Simulation summary

scheelite gadolinium(III) arsenate / r²SCAN / net magnetic moment: 0.00 μB per formula unit
TaReC [P4/nmm] / r²SCAN / net moment: 0.00 μB/formula unit